Calculations on AlGaO3 (space group R3c) with PBEsol yield a volume of the conventional unit cell (hexagonal axes, Z = 6) of 273.1 Å³.

Calculations on MnPd₂ intermetallic (space group Pnma, No. 62) with r²SCAN yield a unit-cell volume (Z = 4) of 178.8 Å³.

Calculations on AlIn₃P₂As₂ (space group C2, No. 5) with SevenNet-0 (machine-learned potential) yield a unit cell volume of 419.3 Å³ and a number of atoms in the cell of 16.

Calculations on Ag₂CuFeO₄ (silver copper iron oxide) (space group C2/m, No. 12) with r2SCAN+U yield a cell volume of 199.0 Å³, a number of formula units Z of 2 and a volume per atom of 12.44 Å³.

With r²SCAN, we obtain for Mn₂Co₃Ga intermetallic (space group Cmmm, No. 65) a volume of the conventional unit cell (12 atoms) of 138.1 Å³ and a volume per atom of 11.51 Å³.

With r2SCAN+rVV10, we obtain for LiBaPaTe₃ (lithium barium protactinium telluride) (space group P2₁/m, No. 11) a unit cell volume (Z = 2) of 399.4 Å³.

With BEEF-vdW, we obtain for TiFePt2 (space group Fmmm) a unit cell volume (Z = 4) of 236.1 Å³ and a volume per atom of 14.75 Å³.

Calculations on V₂TaMoSi₄ (vanadium tantalum molybdenum silicide) (space group Pmm2, No. 25) with HSE06 yield a volume of the unit cell (Z = 1) of 111.9 Å³ and a volume per atom of 13.99 Å³.

With PET-OMat-S (machine-learned potential), we obtain for SrLaZn2Si2 (space group Pmma) a volume of the unit cell (12 atoms) of 279.3 Å³.

Calculations on Pt₂Ni₃Cu₂Al₇ intermetallic (space group Amm2, No. 38) with PBEsol yield a unit-cell volume (28 atoms) of 359.7 Å³ and a volume per atom of 12.85 Å³.

Calculations on In₃AsSe₆ (space group P1̄, No. 2) with HSE06+D3 yield a volume of the unit cell of 489.6 Å³ and a number of atoms in the cell of 20.

Calculations on KNbO3 (space group P21/c) with PBEsol yield a conventional cell volume of 635.6 Å³, a number of formula units Z of 8 and a volume per atom of 15.89 Å³.

With r²SCAN, we obtain for Rh4CoGa5 (space group P4/mmm) (remark: doubtful) a volume of the conventional unit cell of 132.1 Å³ and a number of formula units Z of 1.

Calculations on Mg₂ZnN₂ (magnesium zinc nitride) (space group I4/mmm, No. 139) with PET-OMAD-S (machine-learned potential) yield a unit cell volume of 118.4 Å³, a number of formula units Z of 2 and a volume per atom of 11.84 Å³.

Calculations on BaNiRhGe₂ (barium nickel rhodium germanide) (space group I4̄m2, No. 119) with vdW-DF3-opt1 yield a unit cell volume (Z = 2) of 202.8 Å³.

With r²SCAN, we obtain for CoSr₂TeSe₅ (space group I4̄m2, No. 119) a unit cell volume (18 atoms) of 470.5 Å³.